DFT results

According to PBEsol, tetragonal Ag2LiSbTe4 [I-42m, No. 121] has a volume of the unit cell (Z = 2) of 514.6 Å³.